We ran r2SCAN+U on Mg3MnO4 (Pmmm) and found that its unit cell volume (Z = 1) is 78.08 Å³ and its volume per atom is 9.760 Å³. We ran PET-MAD-S 1.6 (machine-learned potential) on GeSiO4 (I-4) and found that its unit cell volume (12 atoms) is 183.9 Å³. When BeAl10Si5C4N12 (P3m1) is calculated with HSE06, the unit cell volume (32 atoms) is 323.2 Å³ and the volume per atom is 10.10 Å³. When TiFePd2 (I4/mmm) is calculated with PBEsol, the unit cell volume (Z = 2) is 110.9 Å³. We ran r2SCAN+rVV10 on CeGdGa2I2 (P3m1) and found that its unit cell volume (Z = 1) is 181.4 Å³ and its volume per atom is 30.23 Å³. When ThOHI (R-3m) is calculated with LDA, the unit cell volume (hexagonal axes, 24 atoms) is 452.0 Å³. When Cs2VI3F (Immm) is calculated with PBEsol, the unit cell volume is 488.2 Å³ and the number of formula units Z is 2. When LaYO3 (lanthanum yttrium oxide) (P3m1) is calculated with MACE-MPA-0 (machine-learned potential), the unit cell volume (Z = 3) is 227.7 Å³.